First-principles data

Ba3Mo2O9 [R-3c] / r2SCAN / unit cell volume (hexagonal axes, 84 atoms) 1238 Å³
Cs₂NaBAs₂ [Immm] / r²SCAN+rVV10 / unit cell volume (12 atoms) 416.3 Å³ / volume per atom 34.69 Å³